compound & symmetry & case & theory & remark & result & lab value \\
\hline
Ba$_{2}$O$_{6}$PuYb & C2/m & - & r2SCAN & - & on-site magnetic moment m_Yb 0.92 μB & - \\
InNi$_{2}$Sc$_{6}$ & Immm & - & r2SCAN & - & reflectivity (450 nm) 49 %; reflectivity (550 nm) 51 %; reflectivity (633 nm) 54 %; reflectivity (650 nm) 55 % & - \\
ferroelectric LiNbO3 & R3c & - & HSE06 & - & calculated band gap E$_{g}$ 5.03 eV & optical gap = 3.8 eV (single crystal, approximate, absorption edge at 330 nm) \\
NaRbS & P4/nmm & sulfur-site nitrogen (N$_\text{S}$) & HSE06 & further charges may be stable & (+1/0) defect level above the top of the valence band 1.33 eV; (+1/0) defect level below the bottom of the conduction band 2.13 eV; (0/-1) defect level above the top of the valence band 2.97 eV; (0/-1) defect level below the bottom of the conduction band 0.50 eV & - \\
SrHN & I4mm & - & r2SCAN & - & harmonic mean of the directional hole effective masses 0.889 m_0 & - \\
AuCl$_{2}$HK$_{4}$ & P2/m & - & LDA (VWN) & doubtful & harmonic mean of the directional hole effective masses 2.533 m_0 & - \\
Ba$_{3}$InZn & Cmcm & - & r²SCAN+rVV10 & - & resistivity–mean free path product along the worst axis 121 ×10⁻¹⁶ Ω m² & - \\
C$_{18}$H$_{15}$Cl$_{2}$N$_{3}$O$_{2}$ & P$\bar{1}$ & - & r²SCAN+rVV10 & - & electron effective mass in a direction tilted 15 degrees from the c axis 5.6 m_0; m$_{e}$* (12° from [100]) 12 m_0; effective electron mass at 16° to the b* axis 22 m_0 & - \\